Computed values

With DFT (PBE), we obtain for La3V2B3C3 (space group P63/m) a cell volume of 351.6 Å³ and a number of atoms in the cell of 22.
With r²SCAN+rVV10, we obtain for GaS2 (space group C222) a volume of the conventional unit cell of 2246 Å³ and a number of formula units Z of 32.
With DFT (PBEsol), we obtain for molybdenum mononitride (space group P6_3mc) a cell volume of 45.99 Å³, a number of formula units Z of 2 and a volume per atom of 11.50 Å³.
Calculations on CdHfTeO6 (space group P321) with r²SCANh yield a cell volume (Z = 3) of 334.8 Å³.
Calculations on Lu4SeS3 (space group Cmmm) with r2SCAN meta-GGA yield a unit-cell volume of 322.0 Å³ and a number of formula units Z of 2.
Calculations on Ti3SiGe4 (space group P-43m) with DFT (PBE) yield a volume of the conventional unit cell of 197.1 Å³ and a number of atoms in the cell of 8.
Calculations on Y2Cu2Te (space group P-6m2) with HSE06 hybrid DFT yield a volume of the conventional unit cell of 117.2 Å³ and a number of atoms in the cell of 5.
Calculations on germanium(II) telluride (space group Pnma) with r²SCAN+rVV10 yield a cell volume V of 227.6 Å³, a number of formula units Z of 4 and a volume per atom of 28.45 Å³.
With r2SCAN meta-GGA, we obtain for GdCu3O3 (space group Pnna) a cell volume V (56 atoms) of 774.5 Å³ and a volume per atom of 13.83 Å³.
Calculations on RbTl(SeO4)2 (space group P321) with r2SCAN meta-GGA yield a cell volume V of 201.4 Å³ and a number of atoms in the cell of 12.
Calculations on Fe3Ni3O8 (space group Imm2) with DFT (PBEsol) (remark: doubtful) yield a volume of the conventional unit cell of 262.4 Å³ and a number of atoms in the cell of 28.
With r2SCAN meta-GGA, we obtain for Ba2SrInO (space group P4/mmm) a unit cell volume of 158.5 Å³ and a number of formula units Z of 1.
Calculations on ZrW6 (space group Fmmm) with EAM (force field) yield a unit cell volume (28 atoms) of 462.1 Å³.
Calculations on La2S2Se (space group R-3m) with rev-vdW-DF2 yield a cell volume V (hexagonal axes, 15 atoms) of 455.8 Å³.
Calculations on HfIr2Zn (space group P4/mmm) with HSEsol+SOC yield a volume of the unit cell (4 atoms) of 59.82 Å³.
With PET-OMAD-S (machine-learned potential), we obtain for LaZnAl (space group P4/nmm) a unit-cell volume (Z = 2) of 132.0 Å³.
Calculations on SiSn (space group P6_3/mmc) with GFN1-xTB (tight binding) (remark: doubtful: it relaxed to a cell whose proportions differ from the given one's by over 8%) yield a unit-cell volume of 74.51 Å³ and a number of formula units Z of 2.
Calculations on Mo2O3 (space group R-3c) with HSE06 hybrid DFT yield a unit cell volume (hexagonal axes) of 321.9 Å³ and a number of formula units Z of 6.
With DFT (PBE), we obtain for TlInAsCl (space group Fmmm) a unit cell volume of 952.8 Å³, a number of formula units Z of 8 and a volume per atom of 29.78 Å³.
With MACE-MPA-0 (machine-learned potential), we obtain for NaLa2FeO6 (space group R-3) a unit cell volume (hexagonal axes, Z = 3) of 388.0 Å³.
Calculations on monoclinic NiP2 (space group C2/c) with DFT (PBEsol) yield a conventional cell volume of 170.9 Å³, a number of atoms in the cell of 12 and a volume per atom of 14.24 Å³.
With DFT (PBEsol), we obtain for ordered In0.25Ga0.5Al0.25 (space group P4/mmm) a unit cell volume of 77.35 Å³ and a number of atoms in the cell of 4.
With HSE06 hybrid DFT, we obtain for In2Ga2P3As (space group Cm) a cell volume V of 378.4 Å³ and a number of formula units Z of 2.
With DFT (PBEsol), we obtain for ZrNb3Al2C2 (space group P3m1) a unit cell volume of 119.2 Å³, a number of atoms in the cell of 8 and a volume per atom of 14.90 Å³.
With DFT (PBEsol), we obtain for Ni3Pd4Ga (space group Im-3m) a unit cell volume (16 atoms) of 205.9 Å³ and a volume per atom of 12.87 Å³.
With r2SCAN meta-GGA, we obtain for HfMo5 (space group Cmmm) a cell volume of 196.0 Å³ and a number of formula units Z of 2.
With MACE-MPA-0 (machine-learned potential), we obtain for Fe2Pt3PdNi2 (space group Pmm2) a cell volume V (Z = 1) of 110.4 Å³ and a volume per atom of 13.80 Å³.
With r2SCAN meta-GGA, we obtain for SrAlSnH (space group P3m1) a unit cell volume (4 atoms) of 89.52 Å³.
With r2SCAN meta-GGA, we obtain for RuAsP (space group Pmn2_1) a unit cell volume of 94.20 Å³, a number of formula units Z of 2 and a volume per atom of 15.70 Å³.
With DFT (PBEsol), we obtain for Ag2HgSiS4 (space group Pmn2_1) a cell volume V of 346.0 Å³, a number of atoms in the cell of 16 and a volume per atom of 21.63 Å³.
With HSE06 hybrid DFT, we obtain for KBiZr2O6 (space group R3) a cell volume V (hexagonal axes, 30 atoms) of 430.8 Å³ and a volume per atom of 14.36 Å³.
Calculations on BaPbF4 (space group P4/mmm) with r2SCAN meta-GGA yield a cell volume V of 111.9 Å³ and a number of atoms in the cell of 6.